Calculated properties

1. Ge4 Ti6 Y1 in R-3m: r²SCAN DOS at E_F 0.66 per eV per atom
2. ordered PdIn0.25Ga0.75 in R3: r²SCAN DOS at E_F 0.28 per eV per atom
3. Er4 Ge6 Ir7 in Im-3m: r²SCAN DOS at E_F 0.29 per eV per atom
4. La3 Pd4 Sn7 in C2/m: r²SCAN DOS at E_F 0.49 per eV per atom
5. Pt3 Rh7 in C2/m: r²SCAN DOS at E_F 1.50 per eV per atom
6. Bi1 Ca1 in C2/m: r2SCAN+rVV10 DOS at E_F 0.20 per eV per atom
7. Ga5 Zn2 in R-3m: r²SCAN DOS at E_F 0.34 per eV per atom
8. B2 P1 Rh5 Sc2 in P4/mbm: r²SCAN DOS at E_F 0.26 per eV per atom
9. Al2 Ga6 Sc1 in P21/c: r²SCAN DOS at E_F 0.31 per eV per atom
10. Mg1 Ni6 Sn1 in P-6m2: r²SCAN DOS at E_F 0.70 per eV per atom
11. Ga3 La2 Mg1 Ni4 in P-4m2: r²SCAN DOS at E_F 0.72 per eV per atom
12. Sr12Zn5In in Immm: r²SCAN DOS at E_F 0.69 per eV per atom
13. Ca1 Fe1 Mn2 O10 Sr3 in I4mm: r2SCAN+U DOS at E_F 0.093 per eV per atom
14. As2 Ba1 Ni4 in Cmmm: r²SCAN DOS at E_F 0.76 per eV per atom
15. Ga1 Zn1 Zr2 in P21/m: r²SCAN DOS at E_F 0.79 per eV per atom
16. Pd3 Pt2 in I4/mmm: r²SCAN DOS at E_F 1.46 per eV per atom
17. Al1 B1 Ni3 in P63/mmc: r²SCAN DOS at E_F 0.53 per eV per atom
18. Cu1 Sb3 Ti2 in P-4m2: r²SCAN DOS at E_F 0.61 per eV per atom
19. Sc3RuAl3Si2 in P-62m: r²SCAN DOS at E_F 0.22 per eV per atom
20. BaMgZn2 in Pnma: r²SCAN DOS at E_F 0.49 per eV per atom
21. C14 Laves phase YTc2: r²SCAN DOS at E_F 1.14 per eV per atom
22. Co3 Pd1 Sc2 in P63/mmc: r²SCAN DOS at E_F 0.42 per eV per atom
23. Na3PaZr2Se6 in P-1: r²SCAN DOS at E_F 0.24 per eV per atom
24. ordered MgHf0.5Ti0.5 in R3m: r²SCAN DOS at E_F 0.49 per eV per atom
25. Co1 Cr1 O6 Ru1 in P42nm: r2SCAN+U DOS at E_F 0.16 per eV per atom
26. In1 Ru4 Ti5 in P4/mmm: r²SCAN DOS at E_F 0.26 per eV per atom
27. Fe4Rh5Pt in P4/mmm: r²SCAN DOS at E_F 0.54 per eV per atom
28. Cu2 Si1 Te4 in P-42m: r2SCAN+rVV10 DOS at E_F 0.65 per eV per atom
29. Ga1 Se3 Sn1 in Cmc21: r2SCAN+rVV10 DOS at E_F 0.25 per eV per atom
30. Mg1 Nb3 Ru4 in I4/mmm: r²SCAN DOS at E_F 0.41 per eV per atom
31. Al1 La2 Pd9 in Cmmm: r²SCAN DOS at E_F 0.41 per eV per atom
32. Au4 Bi2 Ga1 Sb1 in P2/m: r²SCAN DOS at E_F 0.40 per eV per atom